FeNbTe<sub>3</sub> in P2<sub>1</sub>/m (T = 300 K) was studied in r²SCAN+rVV10, where its frequency at which the normalised accumulated lattice thermal conductivity for 100 nm crystallites reaches 50% equals 48 1/cm and its frequency at which the normalised accumulated lattice thermal conductivity for 100 nm crystallites reaches 90% equals 88 1/cm.
In experiments on Rb3CoCl5 (I4/mcm), the Néel temperature is 1.14 K (tetragonal, specific heat). Within r²SCAN+U+rVV10, Rb<sub>3</sub>CoCl<sub>5</sub> in I4/mcm is found to have a Neel temperature of 0.51 K, a T<sub>ord</sub> (mean field) of 0.70 K, a Curie-Weiss temperature θ<sub>CW</sub> of -0.51 K, a total magnon bandwidth W<sub>mag</sub> of 0.14 meV, a largest spin-wave velocity of 0.095 km s⁻¹ and a minimum spin-wave velocity of 0.05 km s⁻¹.
Within r²SCAN+rVV10, KAgMgS<sub>2</sub> in P2/c is found to have an E<sub>hull</sub> of 34 meV/atom, an E<sub>coh</sub> of 3.54 eV atom⁻¹ and a mass per unit volume of 3.19 g/cm^3.
Within r²SCAN shifted to the HSE06 gap, YScTeO<sub>6</sub> in P-31c is found to have a static index of refraction (electronic only) of 1.88, an ε<sub>∞</sub> of 3.55, a refractive index n (λ = 589 nm) of 1.91, a Δn (long-wavelength limit) of 0.073, a birefringence at 589 nm of 0.078 and a V<sub>d</sub> of 45.